{"compound": "Ti4Ir3Cu", "space_group": "Fmmm", "method": "r2SCAN", "density of states at the Fermi level [per eV per atom]": 0.70}
{"compound": "CaIn2", "space_group": "Imma", "method": "r2SCAN", "real part of the dielectric function at 633 nm": 0.51, "ε2 at 633 nm": 30}
{"compound": "K2NaNiF6", "space_group": "I4/mmm", "method": "r2SCAN+U", "E_above_hull [meV per atom]": 0.0, "mass density [g/cc]": 3.35}
{"compound": "YMg2Si2", "space_group": "I4/mmm", "method": "r2SCAN", "R at λ = 450 nm [%]": 49, "R at λ = 550 nm [%]": 48, "R at λ = 633 nm [%]": 51, "R at λ = 650 nm [%]": 51}
{"compound": "ZnNiMnO(PO4)2", "space_group": "Pnma", "method": "HSE06", "calculated bandgap energy [eV]": 2.7}
{"compound": "Li2Sc2MgTi2B12", "space_group": "R3m", "method": "r2SCAN with the coupling to phonons", "γ (r2SCAN) [mJ/(mol K²)]": 13.21}
{"compound": "Ca6Te5", "space_group": "C2/m", "method": "r2SCAN+rVV10", "bulk elastic modulus [GPa]": 36}
{"compound": "NiAs-type chromium antimonide", "space_group": "P63/mmc", "method": "r2SCAN", "net magnetic moment μ [μB/atom]": 0.0}
{"compound": "Ba3Ga4Si2", "space_group": "C2/m", "system": "neutral Si vacancy defect (VSi), 27-atom cell, from the pure elements", "method": "PBEsol", "defect formation energy [eV]": 1.9}
{"compound": "CaUF6", "space_group": "Fm-3m", "method": "r2SCAN+U", "electron DOS mass mde [m_e]": 24, "effective density of states in the conduction band at 300 K [cm^-3]": 3e+21, "energy separation to the next conduction band of the same spin [eV]": 0.00, "absolute energy difference between the majority- and minority-spin conduction band edges [eV]": 0.63, "hole density-of-states effective mass [m_e]": 21, "hole effective density of states (Nv) at 300 K [cm^-3]": 2.4e+21}
{"compound": "Ba2MgP2", "space_group": "Cmc21", "system": "at 300 K", "method": "r2SCAN+rVV10", "lattice thermal conductivity along the a axis [W/(m·K)]": 4.0, "phonon thermal conductivity along b [W/(m·K)]": 1.7, "lattice thermal conductivity κl in the c direction [W/(m·K)]": 2.5}
{"compound": "Ca4Ta2O9", "space_group": "Pbcn", "method": "r2SCAN", "V/N [Å³ per atom]": 14}
{"compound": "ordered MoS0.5Se0.5Te", "space_group": "R3m", "system": "-1.2% biaxial strain in the (0001) plane", "method": "LDA", "V/N [Å³ per atom]": 21}
{"compound": "K3AlGa2O6", "space_group": "C2/m", "method": "HSE06", "formation energy per atom [eV/atom]": -2.0}
{"compound": "Pd3Sb2S2", "space_group": "I213", "method": "r2SCAN", "interband contribution to ε2 at 3 eV": 13, "interband contribution to ε2 at 5 eV": 5.4}
{"compound": "Li4SnO4", "space_group": "Cmcm", "method": "HSE06", "calculated bandgap energy [eV]": 4.5}
{"compound": "ordered In0.5Ga0.5Se0.75Te0.25", "space_group": "Cm", "system": "+2% biaxial strain in the (100) plane, other dimensions held", "method": "SevenNet-0+D3(BJ) (machine-learned potential)", "remark": "without LO-TO splitting", "maximum zone-center phonon frequency (no LO-TO splitting) [1/cm]": 241}
{"compound": "CaMg2Au4", "space_group": "I4/mmm", "method": "r2SCAN", "volume-normalized absorption cross section of a small nanosphere in water (400–700 nm) [μm²/μm³]": 18, "volume-normalized absorption cross section of a small nanosphere in water (700–1350 nm) [μm²/μm³]": 4.8}
{"compound": "Y3NiAl3Ge2", "space_group": "P-62m", "method": "r2SCAN", "electric field gradient Vzz at Y [×10²¹ V/m²]": -1.14, "asymmetry parameter of the electric field gradient at Y": 0.53, "electric field gradient Vzz at Ni [×10²¹ V/m²]": 1.74, "asymmetry parameter of the electric field gradient at Ni": 0.00, "absolute value of the nuclear quadrupole coupling constant of nickel [MHz]": 6.82, "highest nuclear quadrupole resonance frequency of nickel [MHz]": 3.41}
{"compound": "SnGe2F8", "space_group": "C2/m", "system": "p-type conduction", "method": "r2SCAN + spin-orbit coupling", "S (600 K, doping 1e+18 cm⁻³) [μV K⁻¹]": 781, "S (600 K, doping 1e+19 cm⁻³) [μV K⁻¹]": 583, "S (600 K, doping 1e+20 cm⁻³) [μV K⁻¹]": 385, "S (600 K, doping 1e+21 cm⁻³) [μV K⁻¹]": 186}
{"compound": "BSeF", "space_group": "R3m", "method": "r2SCAN and r2SCAN+rVV10", "remark": "signs depend on the cell's orientation", "ionic part of the EO coefficient r51 [pm/V]": 0.85, "ionic part of the EO coefficient r33 [pm/V]": -0.59, "ionic part of the EO coefficient r22 [pm/V]": 0.71, "ionic part of the EO coefficient r13 [pm/V]": 0.10}
{"compound": "low cordierite Mg2Al4Si5O18", "system": "(130) surface plane", "method": "r2SCAN", "surface energy per unit area [J m⁻²]": 1.3}
{"compound": "SrGa2Al", "space_group": "Pnma", "method": "r2SCAN", "R at λ = 450 nm [%]": 56, "R at λ = 550 nm [%]": 55, "R at λ = 633 nm [%]": 50, "R at λ = 650 nm [%]": 50}
{"compound": "holmium monoselenide (HoSe)", "space_group": "I4/mmm", "system": "+3% uniaxial strain along [100], other dimensions held", "method": "GAM", "net magnetic moment μ [μB/atom]": 0.0}